{"formula": "In(SH)Se", "sg": "Cmc21", "xc": "r2SCAN+rVV10 shifted to the HSE06 gap", "index of refraction along a at a wavelength of 589 nm": 2.77, "index of refraction for b-polarized light (589 nm)": 2.59, "n_c(589 nm)": 2.63}
{"formula": "Sc2GeSe5", "sg": "P1", "xc": "r2SCAN+rVV10", "magnetic moment per atom [μ_B/atom]": 0.00}